Computed values

compound & symmetry & functional & result \\
\hline
titanium tantalum tungsten nitride Ti$_{2}$TaWN$_{2}$ & P4mm, No. 99 & PET-OMat-S (machine-learned potential) & elastic constant C44 80.10 GPa; Poisson's ratio (Hill average) 0.311; longitudinal speed of sound in a polycrystal 5.554 km/s; transverse speed of sound in a polycrystal 2.911 km/s; elastic Debye temperature 417.4 K \\
ordered Mg$_{0.125}$Cd$_{0.25}$Zn$_{0.625}$Se & P3m1, No. 156 & SevenNet-0 (machine-learned potential) & elastic constant C44 14.35 GPa \\